Simulation summary

At the r2SCAN level, Na2UTeO7 (Ama2) (temperature: 900, carriers: electrons, doping: 19) shows a ratio of the best axis's peak power factor with electrons at 900 K by AMSET to the worst axis's at that doping of 2.0, a peak figure of merit with electrons at 900 K for an assumed lattice of 0.00, an electrons' deformation potential of 1.1 eV, an electronic permittivity, as AMSET was given it of 3.7, a static permittivity, as AMSET was given it of 12.8 and a polar phonon's effective energy of 53 meV.